First-principles data

formula; space group; functional; result
CoNiSi4; P4/mmm; r2SCAN meta-GGA; "r2SCAN λ⟨ω²⟩ with spin-orbit correction where applied 291 meV²; logarithmically averaged phonon energy ħω_log 29.3 meV"
yttrium indium sulfide Y8InS4; I4/m, tetragonal; r2SCAN meta-GGA; "r2SCAN λ⟨ω²⟩ with spin-orbit correction where applied 64 meV²; ω_log (r2SCAN, with any SOC correction) 14.2 meV"